Within PBEsol, CdIn7 [Fm-3m] is found to have a cell volume V (32 atoms) of 801.2 Å³ and a volume per atom of 25.04 Å³. Within PBE, Pb2CdAs2 [Cmc21] is found to have a unit-cell volume (Z = 4) of 571.6 Å³. Within HSE03, NbCr7 [I4/mmm] is found to have a cell volume (16 atoms) of 191.7 Å³ and a volume per atom of 11.98 Å³. Mg4GeSiO8 [P3m1] was studied in PBEsol, where its unit-cell volume equals 150.3 Å³ and its number of formula units Z equals 1. Within PBEsol, LiNbIrAl [F-43m] is found to have a unit cell volume (Z = 4) of 228.1 Å³ and a volume per atom of 14.26 Å³. Within r²SCAN, LaCo6Ga12 [R-3m] is found to have a unit-cell volume (hexagonal axes, Z = 3) of 857.9 Å³. TiAg3Se4 [P-43m] was studied in MACE-MPA-0 (machine-learned potential), where its unit cell volume equals 248.3 Å³, its number of atoms in the cell equals 8 and its volume per atom equals 31.03 Å³. CaLaSi [P63/mmc] was studied in r²SCAN, where its unit-cell volume equals 161.7 Å³ and its number of formula units Z equals 2. Within r²SCAN, Y2Ni4ZnGa3 [P-4m2] is found to have a unit cell volume of 159.4 Å³ and a number of formula units Z of 1. Au2Pb3 [P63/mmc] was studied in PBEsol, where its volume of the conventional unit cell equals 263.3 Å³, its number of formula units Z equals 2 and its volume per atom equals 26.33 Å³. Within r2SCAN+D3(BJ), MgCdZnO3 [Cm] is found to have a unit cell volume (12 atoms) of 155.6 Å³. LaNi2B2C [I4/mmm] was studied in PBEsol, where its unit-cell volume (12 atoms) equals 136.5 Å³. Cd2HgZnTe4 [Cm] was studied in HSE06, where its volume of the unit cell equals 538.6 Å³ and its number of atoms in the cell equals 16. Ta2Mo3C2N3 [P3m1] was studied in r²SCAN, where its volume of the conventional unit cell (10 atoms) equals 105.5 Å³ and its volume per atom equals 10.55 Å³. Within SevenNet-0+D3(BJ) (machine-learned potential), C8H2Br4O4 [C2/m] is found to have a cell volume V of 622.4 Å³ and a number of atoms in the cell of 36. Within PBEsol, W2BeB3 [Pmm2] is found to have a unit cell volume (Z = 1) of 53.46 Å³. Within vdW-DF-cx, VO2(R) is found to have a volume of the conventional unit cell (Z = 2) of 58.21 Å³. Within PET-OMat-S (machine-learned potential), Cs2NiIClBr2 [Pm] is found to have a cell volume V of 306.8 Å³ and a number of atoms in the cell of 7. LiHf2N3 [Immm] was studied in PBE, where its cell volume V equals 179.9 Å³, its number of atoms in the cell equals 12 and its volume per atom equals 14.99 Å³. C40H24N6O8Zn2 [P-1] was studied in r2SCAN+rVV10, where its unit cell volume (Z = 1) equals 772.8 Å³. MgHfZrZn [P4mm] was studied in r²SCAN, where its unit-cell volume equals 80.72 Å³, its number of formula units Z equals 1 and its volume per atom equals 20.18 Å³. Ni2CoS4 [Imma] was studied in r²SCAN, where its unit cell volume equals 407.4 Å³, its number of atoms in the cell equals 28 and its volume per atom equals 14.55 Å³. Within LDA, Cs4NaLiB2P4 [Cm] is found to have a volume of the unit cell of 667.1 Å³ and a number of formula units Z of 2. Mg2RuGe [Fm-3m] was studied in r2SCAN+rVV10, where its conventional cell volume (Z = 4) equals 255.2 Å³. Within PET-OMAD-S (machine-learned potential), HfTa2NbC4 [R3m] is found to have a conventional cell volume (hexagonal axes) of 269.9 Å³ and a number of atoms in the cell of 24. Within HSE06, GaNbO4 [I-4] is found to have a unit cell volume of 297.5 Å³, a number of formula units Z of 2 and a volume per atom of 24.80 Å³. Re5IrAl7 [I4mm] was studied in PBEsol, where its volume of the unit cell (26 atoms) equals 364.0 Å³ and its volume per atom equals 14.00 Å³. Within rev-vdW-DF2, ScTaIr2 [Cmmm] is found to have a cell volume (8 atoms) of 129.9 Å³. NbMo3N4 [P-6m2] was studied in PBEsol, where its volume of the conventional unit cell equals 80.09 Å³ and its number of atoms in the cell equals 8. Within HSE06, CaTiF5 [C2/c] is found to have a volume of the unit cell (28 atoms) of 421.9 Å³ and a volume per atom of 15.07 Å³. GeW8Se7S8 [P3m1] was studied in r2SCAN+D4, where its volume of the unit cell equals 467.0 Å³ and its number of formula units Z equals 1. Ga2Al2PAs3 [Cm] was studied in PBE+D4, where its unit cell volume (16 atoms) equals 355.1 Å³ and its volume per atom equals 22.20 Å³.